CsNd2CuSe4 (Cmcm), gap: HSE06, wavelength: 589, thickness: 500 by r2SCAN with independent particles and HSE06's gap, at long wavelengths → n(0) (IPA) 2.49, long-wavelength birefringence in the independent-particle approximation 0.132
2H-CuFeO₂ (P6₃/mmc), gap: HSE06, wavelength: 589, thickness: 30 by r2SCAN+U with independent particles and HSE06's gap, at long wavelengths → n(0) (IPA) 2.58, long-wavelength birefringence in the independent-particle approximation 0.108